[r²SCAN+U] BaFeF4 (barium iron fluoride) (space group Cmc21): net moment m per formula unit = 0.00 μB
[r2SCAN meta-GGA] Na3PO3S (space group R3c): magnetic moment per formula unit = 0.00 μB
[r2SCAN meta-GGA] spinel Cr2ZnS4: magnetic moment per formula unit = 6.00 μB
[r²SCAN+rVV10] Cu2WTe4 (copper tungsten telluride) (space group I-42m): total spin moment = 0.00 μB/formula unit
[HSE06 hybrid DFT] NaCrSe2 (sodium chromium selenide) (space group R-3m): net magnetic moment = 3.0 μB per formula unit
[r2SCAN meta-GGA] RbSbClF3 (space group Pbca): net magnetic moment = 0.00 μB/formula unit
[DFT (PBEsol)] intermetallic UMn4Al8 (space group I4/mmm) (remark: doubtful): magnetic moment = 5.38 μB per formula unit
[r²SCAN+D4] HgBr2 (space group C2/m): magnetic moment = 0.00 μB per formula unit
[r2SCAN meta-GGA] LuTcB2 (space group Pnma): magnetic moment = 0.00 μB/formula unit
[r²SCAN+rVV10] HfZrSnO6 (hafnium zirconium tin oxide) (space group Pna21): magnetic moment per formula unit = 0.00 μB
[r2SCAN meta-GGA] Na2RuOsO6 (space group P21/c): magnetic moment = 0.00 μB/formula unit
[DFT-LDA] Sc2FeCo3 (space group R-3m): net magnetic moment = 2.02 μB per formula unit
[DFT-LDA] MnPTe3 (space group C2/m): total magnetic moment = 0.00 μB per formula unit
[DFT (PBEsol)] intermetallic Zn3PrBi2 (space group P-3m1) (remark: another spin order may be lower): magnetic moment = 2.44 μB/formula unit
[r2SCAN meta-GGA] Ta6Au3N2 (tantalum gold nitride) (space group C2/m): magnetic moment = 0.00 μB/formula unit
[r²SCANh] LuBi3O6 (space group R-3): net moment per formula unit = 0.00 μB
[r²SCAN+rVV10] Bi2SnSe4 (bismuth tin selenide) (space group R3m): magnetic moment = 0.00 μB per formula unit
[r2SCAN meta-GGA] Y3Ni6N (yttrium nickel nitride) (space group C2/m) (remark: the magnetic order is undecided): total spin moment = 1.42 μB/formula unit
[r2SCAN meta-GGA] Ag2Au3Sc5O10 (silver gold scandium oxide) (space group C2/m): magnetic moment = 0.00 μB per formula unit
[r²SCAN+U] LiFeO2 (lithium iron oxide) (space group P-31m): magnetic moment per formula unit = 1.67 μB
[r2SCAN meta-GGA] V3GeC (space group Cmcm): total spin moment per formula unit = 0.00 μB
[r²SCAN+rVV10] CsBiO3 (cesium bismuth oxide) (space group P63/mmc): total magnetic moment = 0.00 μB/formula unit
[r2SCAN meta-GGA] intermetallic W3Cr (space group Fm-3m): magnetic moment per formula unit = 0.23 μB
[r2SCAN meta-GGA] YGa2 (space group P6/mmm): magnetic moment = 0.00 μB/formula unit
[WC] InNbCu4 (space group F-43m) (remark: another spin order may be lower): magnetic moment = 1.53 μB per formula unit
[r2SCAN meta-GGA] Li3Nb3Mo4B20 (space group Immm): magnetic moment = 0.00 μB/formula unit
[r²SCAN+rVV10] V2O5 (vanadium oxide) (space group I4/mmm): net magnetic moment = 0.00 μB per formula unit
[PBE+U] CdNiCr3O8 (cadmium nickel chromium oxide) (space group R-3m) (remark: another spin order may be lower): magnetic moment = 8.00 μB/formula unit
[r2SCAN meta-GGA] BeCa2Si2O7 (space group P-421m): net magnetic moment = 0.00 μB/formula unit
[DFT (PBEsol)] intermetallic K2YHfAu4 (space group P4/mmm): net moment per formula unit = 0.00 μB
[LDA (VWN)] MnP-type FeP (space group Pnma): M_tot = 0.00 μB per formula unit
[r2SCAN meta-GGA] Ba2Gd2O5 (barium gadolinium oxide) (space group P4mm): net magnetic moment = 0.00 μB per formula unit